{"formula": "Nb6RhAu", "sg": "Pm-3, #200", "xc": "LDA", "unit cell volume [Å³]": 132.8, "number of atoms in the cell": 8}
{"formula": "CsCu2F3", "sg": "Immm", "xc": "PBEsol", "unit cell volume (Z = 2) [Å³]": 197.9, "volume per atom [Å³]": 16.49}
{"formula": "ordered Al0.25In0.25Ga0.5As", "sg": "P-42m, #111", "xc": "vdW-DF-C09", "unit cell volume (8 atoms) [Å³]": 196.4}
{"formula": "SiGeCl4", "sg": "Pmn2_1, #31", "xc": "PET-OMat-S+D3(BJ) (machine-learned potential)", "unit cell volume [Å³]": 345.0, "number of formula units Z": 2, "volume per atom [Å³]": 28.75}
{"formula": "Pr2ZnSn4", "sg": "Pnma, #62", "xc": "r2SCAN", "unit cell volume [Å³]": 745.9, "number of atoms in the cell": 28}
{"formula": "O3-type sodium chromium disulfide", "xc": "PBEsol", "unit cell volume (hexagonal axes, 12 atoms) [Å³]": 208.5}
{"formula": "Hg3Bi2S2Cl8", "sg": "C2/m, #12", "xc": "r2SCAN+D4", "unit cell volume (Z = 2) [Å³]": 802.0}
{"formula": "Sr2CaRuO6", "sg": "I4/m, #87", "xc": "SevenNet-l3i5 (machine-learned potential)", "unit cell volume (20 atoms) [Å³]": 281.1}
{"formula": "W5Au3", "sg": "Im-3m, #229", "xc": "EAM (force field)", "unit cell volume (16 atoms) [Å³]": 271.0}
{"formula": "LaRu2P2", "sg": "I4/mmm, #139", "xc": "WC", "unit cell volume (10 atoms) [Å³]": 172.5, "volume per atom [Å³]": 17.25}
{"formula": "thorium germanate", "sg": "I4_1/a, #88", "xc": "r2SCAN+rVV10", "unit cell volume [Å³]": 304.1, "number of formula units Z": 4, "volume per atom [Å³]": 12.67}
{"formula": "TaSnSe4", "sg": "P-3m1, #164", "xc": "optB88-vdW", "unit cell volume [Å³]": 150.8, "number of atoms in the cell": 6}